Calculated properties

EuCoGe (Pnma) / PBE+U / unit cell volume (12 atoms): 228.0 Å³
CaLaC (C2/m, #12) / r2SCAN meta-GGA / unit cell volume: 377.0 Å³ / number of formula units Z: 4
Zr3ScCo8Al4 (Pm-3m) / MACE-MPA-0 (machine-learned potential) / unit cell volume: 219.8 Å³ / number of atoms in the cell: 16 / volume per atom: 13.74 Å³
TiCu (P4/mmm, #123) / DFT (PBE) (remark: doubtful: it relaxed to a cell whose proportions differ from the given one's by over 8%) / unit cell volume (2 atoms): 28.72 Å³ / volume per atom: 14.36 Å³
rocksalt SnSb / vdW-DF-cx / unit cell volume (Z = 4): 227.6 Å³ / volume per atom: 28.45 Å³
HfMoCN (P3m1, #156) / MACE-MPA-0 (machine-learned potential) / unit cell volume: 45.37 Å³ / number of atoms in the cell: 4 / volume per atom: 11.34 Å³
ZrNbCN (Pnma, #62) / r2SCAN meta-GGA / unit cell volume (16 atoms): 186.7 Å³ / volume per atom: 11.67 Å³
Na5CuO2S (P4/mmm, #123) / r²SCAN+rVV10 / unit cell volume: 163.3 Å³ / number of atoms in the cell: 9
LaRuGa6 (P4/mmm, #123) / r2SCAN meta-GGA / unit cell volume (8 atoms): 150.6 Å³
LuCuAl (P63/mmc, #194) / DFT-LDA / unit cell volume (6 atoms): 104.4 Å³ / volume per atom: 17.41 Å³
Y2Cu2In (P4/mbm) / r2SCAN meta-GGA / unit cell volume: 210.7 Å³ / number of atoms in the cell: 10 / volume per atom: 21.07 Å³
URuB4 (Cmmm) / r²SCAN+rVV10 / unit cell volume (Z = 4): 238.8 Å³
V2Ti3Hf2N7 (R3m, #160) / r2SCAN meta-GGA / unit cell volume (hexagonal axes): 413.8 Å³ / number of formula units Z: 3 / volume per atom: 9.853 Å³
ZrPd2Al5 (I4/mmm, #139) / MACE-MPA-0 (machine-learned potential) / unit cell volume: 254.6 Å³ / number of atoms in the cell: 16
Cs2SnSb2S6 (P-3, #147) / r2SCAN meta-GGA / unit cell volume: 339.9 Å³ / number of formula units Z: 1
GeSe2 (Fdd2, #43) / r²SCAN+rVV10 / unit cell volume: 2100 Å³ / number of formula units Z: 24 / volume per atom: 29.16 Å³
Pb2SnHg2S5 (R3m, #160) / DFT (PBEsol) / unit cell volume (hexagonal axes, Z = 3): 689.9 Å³
InAlAsSb (P3m1, #156) / r2SCAN meta-GGA / unit cell volume: 115.5 Å³ / number of atoms in the cell: 4
Ba4NpZr3O12 (Im-3m) / r²SCAN+U / unit cell volume (Z = 2): 620.4 Å³
heazlewoodite (Ni3S2) / MACE-MPA-0 (machine-learned potential) / unit cell volume (hexagonal axes, Z = 3): 201.3 Å³
Fe9C (P63mc, #186) / r2SCAN meta-GGA / unit cell volume: 227.8 Å³ / number of atoms in the cell: 20
IF5 (Cmc21, #36) / rev-vdW-DF2 (remark: doubtful: two programs disagree under rev-vdW-DF2) / unit cell volume (24 atoms): 399.8 Å³ / volume per atom: 16.66 Å³
NaFe2O3 (C2, #5) / r²SCAN+U / unit cell volume: 253.7 Å³ / number of formula units Z: 4 / volume per atom: 10.57 Å³
AlSe (Pnnm, #58) / DFT (PBEsol) / unit cell volume: 209.3 Å³ / number of atoms in the cell: 8